{"compound": "CHf3N2", "space_group": "Immm", "method": "PET-OMat-S (machine-learned potential)", "unit cell volume [Å³]": 143.7, "number of atoms in the cell": 12, "volume per atom [Å³]": 11.97}
{"compound": "Ta2MoCo9", "space_group": "R3m", "method": "MACE-MPA-0 (machine-learned potential)", "unit cell volume (hexagonal axes, Z = 3) [Å³]": 430.7, "volume per atom [Å³]": 11.96}
{"compound": "MnO2", "space_group": "Pbcn", "method": "r2SCAN+U", "unit cell volume [Å³]": 218.2, "number of formula units Z": 8}
{"compound": "FeKO8Ti3", "space_group": "Cm", "method": "r2SCAN+U", "unit cell volume (26 atoms) [Å³]": 306.0}
{"compound": "Bi2O13V4", "space_group": "Cmc21", "method": "r2SCAN+rVV10", "unit cell volume (76 atoms) [Å³]": 905.2, "volume per atom [Å³]": 11.91}
{"compound": "C4GeSi5", "space_group": "I-4m2", "method": "AM05", "unit cell volume [Å³]": 241.0, "number of formula units Z": 2, "volume per atom [Å³]": 12.05}
{"compound": "Fe5N", "space_group": "C2/c", "method": "r²SCAN", "unit cell volume (Z = 4) [Å³]": 265.0}
{"compound": "In2AlGaSn8P4", "space_group": "P-6m2", "method": "PBEsol", "unit cell volume [Å³]": 374.3, "number of formula units Z": 1}
{"compound": "Ba3Bi4Br12Sr9", "space_group": "C2", "method": "HSE06", "unit cell volume [Å³]": 2327, "number of formula units Z": 2}
{"compound": "Co8La3Mg", "space_group": "P3m1", "method": "r²SCAN", "unit cell volume [Å³]": 196.1, "number of formula units Z": 1}
{"compound": "Mg2N2Zn", "space_group": "P63/mmc", "method": "r2SCANh", "unit cell volume (Z = 2) [Å³]": 120.7, "volume per atom [Å³]": 12.07}
{"compound": "Sb4Sc5Se", "space_group": "I4/m", "method": "PBEsol", "unit cell volume [Å³]": 469.6, "number of atoms in the cell": 20}
{"compound": "V3Mo", "space_group": "Fm-3m", "method": "SevenNet-0 (machine-learned potential)", "unit cell volume (Z = 4) [Å³]": 224.4}
{"compound": "AgAuNi2Se8", "space_group": "C2/m", "method": "PET-OMat-S (machine-learned potential)", "unit cell volume (Z = 2) [Å³]": 521.8}
{"compound": "AlCZr2 MAX phase", "space_group": "P63/mmc", "method": "PBEsol", "unit cell volume (Z = 2) [Å³]": 136.2, "volume per atom [Å³]": 17.03}
{"compound": "TaRhCo4", "space_group": "F-43m", "method": "PBEsol", "unit cell volume (24 atoms) [Å³]": 287.9, "volume per atom [Å³]": 11.99}
{"compound": "Al3Ni2Pd", "space_group": "P4/mmm", "method": "WC", "unit cell volume (6 atoms) [Å³]": 75.93}
{"compound": "CdCl4Zn", "space_group": "I-4", "method": "r2SCAN+D4", "unit cell volume [Å³]": 322.3, "number of formula units Z": 2, "volume per atom [Å³]": 26.86}
{"compound": "Pb6S5", "space_group": "C2/m", "method": "r2SCAN+rVV10", "unit cell volume [Å³]": 600.8, "number of atoms in the cell": 22}
{"compound": "Cr2Ge2K2O7", "space_group": "P1", "method": "PBE+U", "unit cell volume [Å³]": 227.6, "number of formula units Z": 1}
{"compound": "sphalerite TeZn", "method": "PBEsol", "unit cell volume [Å³]": 223.5, "number of formula units Z": 4}
{"compound": "MgZnO2", "space_group": "Cm", "method": "PBE", "unit cell volume [Å³]": 195.9, "number of formula units Z": 4}
{"compound": "Ga6PN5", "space_group": "P31m", "method": "r²SCAN", "unit cell volume (Z = 1) [Å³]": 151.3}
{"compound": "BiO2", "space_group": "P42/mnm", "method": "PBEsol", "unit cell volume [Å³]": 92.40, "number of atoms in the cell": 6}
{"compound": "C18H13NO2", "space_group": "P-1", "method": "r2SCAN+rVV10", "unit cell volume [Å³]": 631.7, "number of atoms in the cell": 68, "volume per atom [Å³]": 9.290}
{"compound": "Co4Si3Zn", "space_group": "R3", "method": "PET-OMat-S (machine-learned potential)", "unit cell volume (hexagonal axes) [Å³]": 269.3, "number of atoms in the cell": 24, "volume per atom [Å³]": 11.22}
{"compound": "CuScSe2", "space_group": "R-3m", "method": "PBEsol", "unit cell volume (hexagonal axes, Z = 3) [Å³]": 292.2, "volume per atom [Å³]": 24.35}
{"compound": "Nb3Ru5Ti2", "space_group": "P4/mmm", "method": "PBEsol", "unit cell volume (Z = 1) [Å³]": 149.1}
{"compound": "In4Al2Sb2PN3", "space_group": "Pm", "method": "PBEsol", "unit cell volume [Å³]": 244.1, "number of atoms in the cell": 12, "volume per atom [Å³]": 20.34}
{"compound": "Br3CsZr", "space_group": "P63/mmc", "method": "PET-MAD-S 1.6 (machine-learned potential)", "unit cell volume (Z = 2) [Å³]": 331.3}
{"compound": "Ge4MoSi4Ti2W", "space_group": "C222", "method": "HSE06", "unit cell volume (24 atoms) [Å³]": 347.2}
{"compound": "In3GaTe2Se2", "space_group": "R3m", "method": "HSE06+D3", "unit cell volume (hexagonal axes) [Å³]": 767.6, "number of formula units Z": 3, "volume per atom [Å³]": 31.98}